N on O's site in ZnSeO3 (Pnma) was studied in the study of a defect in HSE06 (with r2SCAN's lattice and size correction), where its HSE06 donor charge transition level below the conduction band minimum equals 4.19 eV, its EA − E_VBM of the defect (HSE06) equals 1.87 eV and its HSE06 depth of the defect's deepest level from the nearer band edge equals 1.87 eV.